First-principles data

| Crystal | Symmetry | Functional | Result |
|---|---|---|---|
| LaYRhPd | Amm2, orthorhombic | PBEsol | conventional cell volume 177.3 Å³; number of atoms in the cell 8; volume per atom 22.17 Å³ |
| Ti2MoCr | Pmma | r²SCAN | cell volume (Z = 2) 123.8 Å³ |